Computed values

compound, space group, theory, calculated VBM–CBM gap [eV]
Rb3TaO4, P213, HSE, 5.2